Zr substituting for In in thortveitite-type In2Ge2O7 (C2/m) (1 in 6) was studied in HSE06 (remark: doubtful: it includes the strain energy of another functional's geometry), where its ΔE$_{sub}$ equals -4.02 eV. A Be$_{\mathrm{Pt}}$ center in L12 Pt$_{3}$Ti (1 in 24) was studied in HSE06, where its ΔE$_{sub}$ equals 1.28 eV.